Simulation summary

wurtzite SiC, neutral Si on the C site (SiC), carbon-rich, 36 atoms/cell
functional: PBE+D3(BJ)
remark: doubtful: it includes the strain energy of another functional's geometry
defect formation energy: 4.5 eV

V2CuO6 (P-1, triclinic), neutral missing O atom (Va_O), at the O-rich extreme
functional: r2SCAN+U
defect formation energy: 3.3 eV

MnTiO3 (R3c, rhombohedral), neutral missing Mn atom (VMn), 40-atom supercell, elemental reference states
functional: PBE
remark: doubtful: it includes the strain energy of another functional's geometry
defect formation energy: 1.4 eV

Al2CTe (R3m, rhombohedral), neutral interstitial H atom (H_i), 28-atom supercell, elemental reference states
functional: vdW-DF
remark: doubtful: it includes the strain energy of another functional's geometry
defect formation energy: 0.5 eV

NbGa2SbO8 (Cm, monoclinic), neutral missing O atom (VO) (site 8 of 8), 36-atom supercell, elemental reference states
functional: optB88-vdW
remark: doubtful: it includes the strain energy of another functional's geometry
defect formation energy: 5.2 eV

willemite-II Si3N4 (I-43d, cubic), neutral Si on the N site (SiN), silicon-rich, 28 atoms/cell
functional: PBE
defect formation energy: 5.7 eV

MgB2TiO6 (R-3, rhombohedral), neutral Ti on the Mg site (TiMg), 40-atom supercell, elemental reference states
functional: SevenNet-l3i5 (machine-learned potential)
defect formation energy: 0.7 eV